PET-OMAD-S (machine-learned potential) run on α-quartz GeO2 (#152), +3% biaxial strain in the (0001) plane finished: lowest optical phonon at the zone centre (negative if imaginary) = 106.7 cm⁻¹
DFT (r2SCAN) run on ZrZn8 (#139) finished: unscreened plasma energy of free electrons = 5.18 eV, least unscreened plasma energy over polarisations = 4.89 eV, lowest plasmon = 13.41 eV, plasmonic quality −ε1/ε2 at 633 nm = 0.14, sunlight absorbed by an opaque piece = 35 %, daylight through a 10 nm film = 15 %
DFT (r2SCAN) run on Y2NiAg (#38) finished: interband ε2 (0.5 eV) = 53, interband ε2 (0.75 eV) = 57, interband ε2 (1 eV) = 33, interband ε2 (1.25 eV) = 26, interband ε2 (1.5 eV) = 20, interband ε2 (2 eV) = 17
DFT (r2SCAN) run on itsiite (Ba2CaSi4B2O14), at 600 K finished: median free path (heat carriers) = 2.3 nm, median speed (heat carriers) = 2.3 km/s, median lifetime (heat carriers) = 1.2 ps